K3La2CeSe6 (C2/m, monoclinic) by r2SCAN+rVV10 shifted to the HSE06 gap -> lowest photon energy with direct absorption coefficient α_dir ≥ 1 μm⁻¹ 3.21 eV, calculated onset energy in excess of the band gap E_g 0.24 eV, lowest photon energy with direct absorption coefficient α_dir ≥ 10 μm⁻¹ 5.11 eV, absorption coefficient at 589 nm from direct transitions 0.00 per μm, ideal solar cell efficiency for a 0.5 μm thick absorber with direct absorption only 1.1 %
K2TiF8 (C2/m, monoclinic) by r2SCAN shifted to the HSE06 gap -> lowest photon energy with direct absorption coefficient α_dir ≥ 1 μm⁻¹ 5.91 eV, calculated onset energy in excess of the band gap E_g 0.09 eV, lowest photon energy with direct absorption coefficient α_dir ≥ 10 μm⁻¹ 5.94 eV, absorption coefficient at 589 nm from direct transitions 0.00 per μm, ideal solar cell efficiency for a 0.5 μm thick absorber with direct absorption only 0.0 %
C12H11Cl2HgNOS (P-1, triclinic) by r2SCAN+rVV10 shifted to the HSE06 gap -> lowest photon energy with direct absorption coefficient α_dir ≥ 1 μm⁻¹ 3.78 eV, calculated onset energy in excess of the band gap E_g 0.15 eV, lowest photon energy with direct absorption coefficient α_dir ≥ 10 μm⁻¹ 3.94 eV, absorption coefficient at 589 nm from direct transitions 0.00 per μm, ideal solar cell efficiency for a 0.5 μm thick absorber with direct absorption only 0.4 %
RbTlMnBr4 (P2_1/m, monoclinic) by r2SCAN+U+rVV10 shifted to the HSE06 gap -> lowest photon energy with direct absorption coefficient α_dir ≥ 1 μm⁻¹ 4.71 eV, calculated onset energy in excess of the band gap E_g 0.07 eV, lowest photon energy with direct absorption coefficient α_dir ≥ 10 μm⁻¹ 4.88 eV, absorption coefficient at 589 nm from direct transitions 0.00 per μm, ideal solar cell efficiency for a 0.5 μm thick absorber with direct absorption only 0.0 %
Ag2PbSnCl6 (R3, rhombohedral) by r2SCAN+rVV10 shifted to the HSE06 gap -> lowest photon energy with direct absorption coefficient α_dir ≥ 1 μm⁻¹ 4.28 eV, calculated onset energy in excess of the band gap E_g 0.02 eV, lowest photon energy with direct absorption coefficient α_dir ≥ 10 μm⁻¹ 4.48 eV, absorption coefficient at 589 nm from direct transitions 0.00 per μm, ideal solar cell efficiency for a 0.5 μm thick absorber with direct absorption only 0.0 %
LiVCl3 (C2/m, monoclinic) by r2SCAN+U shifted to the HSE06 gap -> lowest photon energy with direct absorption coefficient α_dir ≥ 1 μm⁻¹ 4.54 eV, calculated onset energy in excess of the band gap E_g 0.11 eV, lowest photon energy with direct absorption coefficient α_dir ≥ 10 μm⁻¹ 5.70 eV, absorption coefficient at 589 nm from direct transitions 0.00 per μm, ideal solar cell efficiency for a 0.5 μm thick absorber with direct absorption only 0.0 %
C12H10CdN2O8 (P2/c, monoclinic) by r2SCAN+rVV10 shifted to the HSE06 gap -> lowest photon energy with direct absorption coefficient α_dir ≥ 1 μm⁻¹ 3.66 eV, calculated onset energy in excess of the band gap E_g 0.13 eV, lowest photon energy with direct absorption coefficient α_dir ≥ 10 μm⁻¹ 3.80 eV, absorption coefficient at 589 nm from direct transitions 0.00 per μm, ideal solar cell efficiency for a 0.5 μm thick absorber with direct absorption only 0.8 %
BiZnF5 (C2/c) by r2SCAN shifted to the HSE06 gap -> lowest photon energy with direct absorption coefficient α_dir ≥ 1 μm⁻¹ 6.36 eV, calculated onset energy in excess of the band gap E_g 0.72 eV, lowest photon energy with direct absorption coefficient α_dir ≥ 10 μm⁻¹ 6.54 eV, absorption coefficient at 589 nm from direct transitions 0.00 per μm, ideal solar cell efficiency for a 0.5 μm thick absorber with direct absorption only 0.0 %
PH4I (P4/nmm, tetragonal) by r2SCAN+rVV10 shifted to the HSE06 gap -> lowest photon energy with direct absorption coefficient α_dir ≥ 1 μm⁻¹ 4.91 eV, calculated onset energy in excess of the band gap E_g 0.09 eV, lowest photon energy with direct absorption coefficient α_dir ≥ 10 μm⁻¹ 5.13 eV, absorption coefficient at 589 nm from direct transitions 0.00 per μm, ideal solar cell efficiency for a 0.5 μm thick absorber with direct absorption only 0.0 %
BiSF (Pnma, orthorhombic) by r2SCAN+rVV10 shifted to the HSE06 gap -> lowest photon energy with direct absorption coefficient α_dir ≥ 1 μm⁻¹ 2.87 eV, calculated onset energy in excess of the band gap E_g 0.19 eV, lowest photon energy with direct absorption coefficient α_dir ≥ 10 μm⁻¹ 3.35 eV, absorption coefficient at 589 nm from direct transitions 0.00 per μm, ideal solar cell efficiency for a 0.5 μm thick absorber with direct absorption only 5.7 %
C10H12BN3O2 (Pc, monoclinic) by r2SCAN+rVV10 shifted to the HSE06 gap -> lowest photon energy with direct absorption coefficient α_dir ≥ 1 μm⁻¹ 3.97 eV, calculated onset energy in excess of the band gap E_g 0.00 eV, lowest photon energy with direct absorption coefficient α_dir ≥ 10 μm⁻¹ 4.01 eV, absorption coefficient at 589 nm from direct transitions 0.00 per μm, ideal solar cell efficiency for a 0.5 μm thick absorber with direct absorption only 0.0 %
Rb2SnTe3O12 (R-3m, rhombohedral) by r2SCAN shifted to the HSE06 gap -> lowest photon energy with direct absorption coefficient α_dir ≥ 1 μm⁻¹ 3.70 eV, calculated onset energy in excess of the band gap E_g 0.91 eV, lowest photon energy with direct absorption coefficient α_dir ≥ 10 μm⁻¹ 4.63 eV, absorption coefficient at 589 nm from direct transitions 0.00 per μm, ideal solar cell efficiency for a 0.5 μm thick absorber with direct absorption only 0.6 %
C15H8ClFO2 (P-1, triclinic) by r2SCAN+rVV10 shifted to the HSE06 gap -> lowest photon energy with direct absorption coefficient α_dir ≥ 1 μm⁻¹ 3.77 eV, calculated onset energy in excess of the band gap E_g 0.11 eV, lowest photon energy with direct absorption coefficient α_dir ≥ 10 μm⁻¹ 3.78 eV, absorption coefficient at 589 nm from direct transitions 0.00 per μm, ideal solar cell efficiency for a 0.5 μm thick absorber with direct absorption only 0.3 %
Ba3Sr4O7 (Immm, orthorhombic) by r2SCAN shifted to the HSE06 gap -> lowest photon energy with direct absorption coefficient α_dir ≥ 1 μm⁻¹ 4.17 eV, calculated onset energy in excess of the band gap E_g 0.31 eV, lowest photon energy with direct absorption coefficient α_dir ≥ 10 μm⁻¹ 5.01 eV, absorption coefficient at 589 nm from direct transitions 0.00 per μm, ideal solar cell efficiency for a 0.5 μm thick absorber with direct absorption only 0.0 %
CsY(CO3)2 (C2/c, monoclinic) by r2SCAN shifted to the HSE06 gap -> lowest photon energy with direct absorption coefficient α_dir ≥ 1 μm⁻¹ 6.71 eV, calculated onset energy in excess of the band gap E_g 0.57 eV, lowest photon energy with direct absorption coefficient α_dir ≥ 10 μm⁻¹ 7.53 eV, absorption coefficient at 589 nm from direct transitions 0.00 per μm, ideal solar cell efficiency for a 0.5 μm thick absorber with direct absorption only 0.0 %
C2H6K3O8P (P-1, triclinic) by r2SCAN+rVV10 shifted to the HSE06 gap -> lowest photon energy with direct absorption coefficient α_dir ≥ 1 μm⁻¹ 7.00 eV, calculated onset energy in excess of the band gap E_g 0.34 eV, lowest photon energy with direct absorption coefficient α_dir ≥ 10 μm⁻¹ 7.83 eV, absorption coefficient at 589 nm from direct transitions 0.00 per μm, ideal solar cell efficiency for a 0.5 μm thick absorber with direct absorption only 0.0 %
schmitterite (uranyl tellurite) (Pbcm, orthorhombic) by r2SCAN+rVV10 shifted to the HSE06 gap -> lowest photon energy with direct absorption coefficient α_dir ≥ 1 μm⁻¹ 3.97 eV, calculated onset energy in excess of the band gap E_g 0.12 eV, lowest photon energy with direct absorption coefficient α_dir ≥ 10 μm⁻¹ 4.06 eV, absorption coefficient at 589 nm from direct transitions 0.00 per μm, ideal solar cell efficiency for a 0.5 μm thick absorber with direct absorption only 0.0 %
K2Ba3Br8 (Cmmm, orthorhombic) by r2SCAN+rVV10 shifted to the HSE06 gap -> lowest photon energy with direct absorption coefficient α_dir ≥ 1 μm⁻¹ 5.39 eV, calculated onset energy in excess of the band gap E_g 0.25 eV, lowest photon energy with direct absorption coefficient α_dir ≥ 10 μm⁻¹ 5.47 eV, absorption coefficient at 589 nm from direct transitions 0.00 per μm, ideal solar cell efficiency for a 0.5 μm thick absorber with direct absorption only 0.0 %
RbMnBr2Cl (R-3m) by r2SCAN+U+rVV10 shifted to the HSE06 gap -> lowest photon energy with direct absorption coefficient α_dir ≥ 1 μm⁻¹ 4.65 eV, calculated onset energy in excess of the band gap E_g 0.01 eV, lowest photon energy with direct absorption coefficient α_dir ≥ 10 μm⁻¹ 5.19 eV, absorption coefficient at 589 nm from direct transitions 0.00 per μm, ideal solar cell efficiency for a 0.5 μm thick absorber with direct absorption only 0.0 %
C4H12O3P2 (C2/c, monoclinic) by r2SCAN+rVV10 shifted to the HSE06 gap -> lowest photon energy with direct absorption coefficient α_dir ≥ 1 μm⁻¹ 7.43 eV, calculated onset energy in excess of the band gap E_g 0.11 eV, lowest photon energy with direct absorption coefficient α_dir ≥ 10 μm⁻¹ 8.31 eV, absorption coefficient at 589 nm from direct transitions 0.00 per μm, ideal solar cell efficiency for a 0.5 μm thick absorber with direct absorption only 0.0 %
Mg3SeS2 (Immm) by r2SCAN shifted to the HSE06 gap -> lowest photon energy with direct absorption coefficient α_dir ≥ 1 μm⁻¹ 4.41 eV, calculated onset energy in excess of the band gap E_g 1.19 eV, lowest photon energy with direct absorption coefficient α_dir ≥ 10 μm⁻¹ 5.13 eV, absorption coefficient at 589 nm from direct transitions 0.00 per μm, ideal solar cell efficiency for a 0.5 μm thick absorber with direct absorption only 0.2 %
EuCrO4(OH) (P21/c) by r2SCAN shifted to the HSE06 gap -> lowest photon energy with direct absorption coefficient α_dir ≥ 1 μm⁻¹ 3.17 eV, calculated onset energy in excess of the band gap E_g 0.00 eV, lowest photon energy with direct absorption coefficient α_dir ≥ 10 μm⁻¹ 3.25 eV, absorption coefficient at 589 nm from direct transitions 0.00 per μm, ideal solar cell efficiency for a 0.5 μm thick absorber with direct absorption only 3.0 %
C24H46Cl2P2Pd (P-1, triclinic) by r2SCAN+rVV10 shifted to the HSE06 gap -> lowest photon energy with direct absorption coefficient α_dir ≥ 1 μm⁻¹ 4.36 eV, calculated onset energy in excess of the band gap E_g 0.51 eV, lowest photon energy with direct absorption coefficient α_dir ≥ 10 μm⁻¹ 4.46 eV, absorption coefficient at 589 nm from direct transitions 0.00 per μm, ideal solar cell efficiency for a 0.5 μm thick absorber with direct absorption only 0.0 %
ZnCr3O(PO4)3 (P21/m) by r2SCAN+U shifted to the HSE06 gap -> lowest photon energy with direct absorption coefficient α_dir ≥ 1 μm⁻¹ 3.75 eV, calculated onset energy in excess of the band gap E_g 0.19 eV, lowest photon energy with direct absorption coefficient α_dir ≥ 10 μm⁻¹ 5.39 eV, absorption coefficient at 589 nm from direct transitions 0.00 per μm, ideal solar cell efficiency for a 0.5 μm thick absorber with direct absorption only 0.5 %
C18H12N2S2 (C2, monoclinic) by r2SCAN+rVV10 shifted to the HSE06 gap -> lowest photon energy with direct absorption coefficient α_dir ≥ 1 μm⁻¹ 3.95 eV, calculated onset energy in excess of the band gap E_g 0.03 eV, lowest photon energy with direct absorption coefficient α_dir ≥ 10 μm⁻¹ 4.14 eV, absorption coefficient at 589 nm from direct transitions 0.00 per μm, ideal solar cell efficiency for a 0.5 μm thick absorber with direct absorption only 0.0 %
C12H8Cl2CuN4 (P2_1/c, monoclinic) by r2SCAN+rVV10 shifted to the HSE06 gap -> lowest photon energy with direct absorption coefficient α_dir ≥ 1 μm⁻¹ 3.45 eV, calculated onset energy in excess of the band gap E_g 0.04 eV, lowest photon energy with direct absorption coefficient α_dir ≥ 10 μm⁻¹ 5.15 eV, absorption coefficient at 589 nm from direct transitions 0.00 per μm, ideal solar cell efficiency for a 0.5 μm thick absorber with direct absorption only 0.9 %
Cu(NO3)2·6H2O (P-1, triclinic) by r2SCAN+rVV10 shifted to the HSE06 gap -> lowest photon energy with direct absorption coefficient α_dir ≥ 1 μm⁻¹ 4.57 eV, calculated onset energy in excess of the band gap E_g 0.04 eV, lowest photon energy with direct absorption coefficient α_dir ≥ 10 μm⁻¹ 7.89 eV, absorption coefficient at 589 nm from direct transitions 0.00 per μm, ideal solar cell efficiency for a 0.5 μm thick absorber with direct absorption only 0.0 %
CsRb2Mo3F12 (R-3m, rhombohedral) by r2SCAN+U shifted to the HSE06 gap -> lowest photon energy with direct absorption coefficient α_dir ≥ 1 μm⁻¹ 4.27 eV, calculated onset energy in excess of the band gap E_g 0.63 eV, lowest photon energy with direct absorption coefficient α_dir ≥ 10 μm⁻¹ 7.45 eV, absorption coefficient at 589 nm from direct transitions 0.00 per μm, ideal solar cell efficiency for a 0.5 μm thick absorber with direct absorption only 0.0 %
magnesium ferrite (P4_122, tetragonal) by r2SCAN+U shifted to the HSE06 gap -> lowest photon energy with direct absorption coefficient α_dir ≥ 1 μm⁻¹ 3.71 eV, calculated onset energy in excess of the band gap E_g 0.33 eV, lowest photon energy with direct absorption coefficient α_dir ≥ 10 μm⁻¹ 3.85 eV, absorption coefficient at 589 nm from direct transitions 0.00 per μm, ideal solar cell efficiency for a 0.5 μm thick absorber with direct absorption only 0.6 %
yttrium oxide carbodiimide (P-3m1, trigonal) by r2SCAN shifted to the HSE06 gap -> lowest photon energy with direct absorption coefficient α_dir ≥ 1 μm⁻¹ 5.95 eV, calculated onset energy in excess of the band gap E_g 0.74 eV, lowest photon energy with direct absorption coefficient α_dir ≥ 10 μm⁻¹ 6.27 eV, absorption coefficient at 589 nm from direct transitions 0.00 per μm, ideal solar cell efficiency for a 0.5 μm thick absorber with direct absorption only 0.0 %
yttrium digermanate (P-1, triclinic) by r2SCAN shifted to the HSE06 gap -> lowest photon energy with direct absorption coefficient α_dir ≥ 1 μm⁻¹ 5.63 eV, calculated onset energy in excess of the band gap E_g 0.25 eV, lowest photon energy with direct absorption coefficient α_dir ≥ 10 μm⁻¹ 6.58 eV, absorption coefficient at 589 nm from direct transitions 0.00 per μm, ideal solar cell efficiency for a 0.5 μm thick absorber with direct absorption only 0.0 %
NaMgTeI (P3m1, trigonal) by r2SCAN+rVV10 shifted to the HSE06 gap -> lowest photon energy with direct absorption coefficient α_dir ≥ 1 μm⁻¹ 3.52 eV, calculated onset energy in excess of the band gap E_g 0.04 eV, lowest photon energy with direct absorption coefficient α_dir ≥ 10 μm⁻¹ 4.34 eV, absorption coefficient at 589 nm from direct transitions 0.00 per μm, ideal solar cell efficiency for a 0.5 μm thick absorber with direct absorption only 1.1 %